Simulation summary

zirconium(IV) nitride (Zr3N4) (space group R-3m, rhombohedral) by DFT (r2SCAN) => elastic stiffness C11 393 GPa, elastic stiffness C12 198 GPa, elastic stiffness C13 129 GPa, elastic stiffness C33 280 GPa, elastic stiffness C44 107 GPa, elastic stiffness C14 75.5 GPa
nickel selenite (NiSeO3) (space group Pnma, orthorhombic), at 300 kelvin by r²SCAN+U => size of cubic forces relative to harmonic forces in per cent for classical thermal motion 14, four-phonon percentage of the total scattering rate of heat-carrying phonons 4, Wigner coherence term as a percentage of total κL 6
Ta2NiAl3 (space group R-3m) by DFT (r2SCAN) => mean Ta Bader volume 18.0 Å^3, mean Ni Bader volume 24.1 Å^3, mean Al Bader volume 9.2 Å^3
SnCuAs (space group P63mc, hexagonal) by PET-MAD-S 1.6 (machine-learned potential) (remark: without LO-TO splitting) => highest optical phonon frequency at Γ 223 1/cm
Ta2FeCo9 (space group P4/mmm) by DFT (r2SCAN) => shortest Co–Co bond length 2.48 angstrom, dNN(Fe–Co) 2.48 angstrom, dNN(Ta–Co) 2.54 angstrom
GaMoTi3 (space group C2/m, monoclinic) by DFT (r2SCAN) => Ga quadrupolar coupling magnitude 24.7 MHz, highest-frequency Ga NQR line 12.4 MHz
beta-silicon nitride, V_Si–Hf_Si pair by DFT (r2SCAN) (remark: the host may rearrange around Hf_Si–v_Si(-1); the host may rearrange around Hf_Si–v_Si(-2); Hf_Si–v_Si can rearrange into a lower defect) => (-1/-2) thermodynamic transition level above the valence band edge 1.15 eV
Sr-åkermanite (Sr2MgSi2O7) (space group P-421m) by DFT (r2SCAN) => ΔEf -3.25 eV per atom; vs experimental value: formation enthalpy = -921.74 kcal/mol, or -3.3309 eV/atom (298 K)
pyrochlore lutetium titanate (space group Fd-3m, cubic), (100) surface plane, outermost layer half a plane of Lu2Ti2, subsurface O, from the bulk band edges by hybrid DFT (HSE06) => surface ionization energy 3.84 eV
Pt on CdSe(0001) by r²SCAN with HSE06 band edges (remark: this method failed a lab check: a barrier's change between two contacts on one III–V crystal; this method failed a lab check: a barrier's change between two nitrides or other such compounds on Si or Ge) => electron barrier height -0.25 eV, hole barrier height 1.67 eV; vs experimental value: Pt on CdSe: Schottky barrier for electrons = 0.37 eV (300 K)
HfTl4Te4 (space group R-3, rhombohedral) by hybrid DFT (HSE06) => calculated energy gap 0.81 eV
FeNp (space group Fd-3m, cubic) by DFT (r2SCAN) => site-resolved magnetic moment (Np) 2.93 μ_B, site-resolved magnetic moment (Fe) -2.43 μ_B
Ba3Mn2S6 (space group I4/mmm) by PET-OMat-S (machine-learned potential) => arithmetic mean of the Voigt and Reuss shear moduli 20.42 GPa, E_Hill 53.66 GPa, elastic stiffness c11 75.01 GPa, elastic stiffness c12 45.92 GPa, elastic stiffness c13 28.69 GPa, elastic stiffness c33 76.42 GPa
Ce3LiRb4Se8 (space group R-3m, rhombohedral) by r²SCAN+rVV10 => ΔEf -1.76 eV per atom
C4H9NO3 (space group P212121, orthorhombic) by r²SCAN+rVV10 => electron effective mass for density of states calculations 17 m_e, CB effective density of states at 300 K 1.8e+21 cm^-3, spacing of the two lowest CBs 0.00 eV, mh* 2.9 m_e, density of states effective mass of holes 5.0 m_e, Nv at 300 K 2.8e+20 cm^-3
Zr2Al3, (110) film, about 9 Å thick ({210} on the underlying cubic axes), with Ga for the outermost Al by DFT (PBEsol) => workfunction 3.73 eV
LaSbO3 (space group P21/m) by r²SCAN+rVV10 => Sb quadrupolar coupling magnitude 475 MHz, highest-frequency Sb NQR line 142 MHz
ThCl4 (space group I41/amd), Y on Th's site, in the growth that favours it most by r²SCAN+rVV10 with HSE06 band edges (remark: further charges may be stable) => defect formation energy with EF halfway between the VBM and CBM 0.06 eV
V5Pt (space group C2/m) by DFT (r2SCAN) => ratio of absorption cross-section to particle volume for a small sphere suspended in water at wavelengths of 400 to 700 nm 10 μm²/μm³, ratio of absorption cross-section to particle volume for a small sphere suspended in water at wavelengths of 700 to 1350 nm 3.2 μm²/μm³
K2Fe(SO4)2·2H2O (space group P-1, triclinic) by r²SCAN+U => B/G ratio 2.23, longitudinal speed of sound 4.80 km/s, transverse acoustic velocity 2.54 km/s, Debye velocity 2.84 km/s, θD 373 K, κL,min 1.1 W/m·K
wurtzite boron arsenide, at 300 kelvin by DFT (r2SCAN) => 50% quantile of the κL-weighted phonon frequency distribution for a 100 nm grain size 193 1/cm, 90% quantile of the κL-weighted phonon frequency distribution for a 100 nm grain size 268 1/cm
Zr15WN16 (space group Cmmm), (110) surface by DFT (r2SCAN) (remark: perhaps lowered by a distortion) => surface energy per unit area 1.50 J/m2
Sr2CrO3Br (space group P4/nmm), at 600 K by r²SCAN+U+rVV10 => median mean free path of heat-carrying phonons 15 nm, median phonon group velocity (heat-carrying modes) 2.7 km/s, median τ of heat-carrying phonons 5.2 ps
BiRh2Y5 (space group I4/mcm, tetragonal) by DFT (r2SCAN) => V/N 25.9 A^3/atom
HfZrNi2Ge4 (space group P4mm) by DFT (r2SCAN) => ΔEf -0.55 eV per atom
FeV(PO4)2 (space group P1) by r²SCAN+U => dNN(P–O) 1.50 angstrom, dNN(Fe–O) 1.90 angstrom, dNN(V–O) 1.92 angstrom
CuNi2 (space group P-3m1, trigonal), (0001)-plane biaxial strain: -1.5% by DFT (PBEsol) => V/N 10.4 A^3/atom
Cs2FeCdC6N6 (space group Fm-3m), at 2 GPa by M11 => calculated min. direct gap 10.39 eV
Ga5CoCe (space group P4/mmm, tetragonal) by DFT (r2SCAN) => Fermi-level density of states 0.51 per eV per atom
FeTiSi2 (space group Fm-3m, cubic) by RPA@PBEsol (remark: doubtful: it includes the strain energy of another functional's geometry) => ΔEf -0.10 eV per atom
Pd3S2 (space group C2/c, monoclinic) by DFT (r2SCAN) => ρλ figure of merit along the worst transport axis 36.8 ×10⁻¹⁶ Ω m²
BaMnF6 (space group R-3) by r²SCAN+U => B/G ratio 2.81, longitudinal speed of sound 2.87 km/s, transverse acoustic velocity 1.41 km/s, Debye velocity 1.58 km/s, θD 193 K, κL,min 0.53 W/m·K